{"formula": "cubic perovskite CsCdBr3", "sg": "Pm-3m", "xc": "SCAN", "volume of the unit cell [Å³]": 169.1, "number of atoms in the cell": 5}
{"formula": "ZrCl2", "sg": "P63/mmc", "xc": "r2SCAN+rVV10", "unit cell volume [Å³]": 128.6, "number of formula units Z": 2}
{"formula": "MnBi4", "sg": "Cmmm", "xc": "r2SCAN", "volume of the conventional unit cell [Å³]": 311.7, "number of formula units Z": 2}
{"formula": "TaS2", "sg": "P-62c", "xc": "r2SCAN+rVV10", "unit cell volume (Z = 14) [Å³]": 854.3}
{"formula": "Mg2VI6", "sg": "P-31m", "xc": "r2SCAN+D3(BJ)-ATM", "volume of the conventional unit cell [Å³]": 305.4, "number of atoms in the cell": 9}
{"formula": "Sc2CoIn", "sg": "Fm-3m", "xc": "r2SCAN", "cell volume (16 atoms) [Å³]": 310.7}
{"formula": "Rb2FeVO5", "sg": "P212121", "xc": "r2SCAN", "cell volume (Z = 4) [Å³]": 710.6, "volume per atom [Å³]": 19.74}
{"formula": "ScMn2Al5", "sg": "I4/mmm", "xc": "r2SCAN", "unit cell volume [Å³]": 247.2, "number of formula units Z": 2}